DFT results

DFT-r2SCAN run on hexagonal Sc2Si [P6_3/mmc, hexagonal] finished: cell volume (Z = 2) = 114.1 Å³
DFT-r2SCAN run on monoclinic Nb2NiPt [C2/m, monoclinic] finished: cell volume = 244.0 Å³, number of atoms in the cell = 16
SG4 run on orthorhombic Cs3VO4 (cesium orthovanadate) [Imm2, orthorhombic] finished: cell volume (Z = 2) = 380.6 Å³
r2SCAN+D4 run on triclinic BiAsI5Cl [P-1, triclinic] finished: cell volume (Z = 2) = 640.8 Å³, volume per atom = 40.05 Å³
DFT-PBEsol run on Rh5Mn [P4/mmm] finished: cell volume = 78.29 Å³, number of formula units Z = 1
DFT (LDA) run on tetragonal In2SeS [P4/mmm, tetragonal] finished: cell volume = 90.84 Å³, number of atoms in the cell = 4
DFT-PBE run on Na4HCl3 [Pm-3m] finished: cell volume = 175.0 Å³, number of formula units Z = 1
DFT-PBEsol run on cubic Be2C (beryllium carbide) [Fm-3m, cubic] finished: cell volume (Z = 4) = 80.06 Å³
PBEsol+U run on orthorhombic Ti3N2O3 [Cmcm, orthorhombic] finished: cell volume = 374.6 Å³, number of formula units Z = 4
DFT-PBEsol run on monoclinic SrCaY2O8 [Cm, monoclinic] finished: cell volume = 333.0 Å³, number of formula units Z = 2, volume per atom = 13.87 Å³
DFT-PBE run on LuNi2P2C [I4/mmm] finished: cell volume = 159.2 Å³, number of formula units Z = 2
DFT-PBEsol run on monoclinic Y3GaSe2 [C2/m, monoclinic] (remark: doubtful: it relaxed to a cell whose proportions differ from the given one's by over 8%) finished: cell volume (Z = 4) = 566.7 Å³, volume per atom = 23.61 Å³
DFT-HSE06 run on rhombohedral Zn2TiPbO6 [R3, rhombohedral] finished: cell volume (hexagonal axes, Z = 3) = 334.8 Å³
PET-OMAD-S (machine-learned potential) run on orthorhombic HfZrAl [Ima2, orthorhombic] finished: cell volume (Z = 4) = 241.0 Å³
DFT-HSE06 run on tetragonal BaCu2O2 [I4_1/amd, tetragonal] finished: cell volume (Z = 4) = 332.8 Å³
DFT-r2SCAN run on Al2BiSe4 [P4/nnc] finished: cell volume (Z = 4) = 782.4 Å³, volume per atom = 27.94 Å³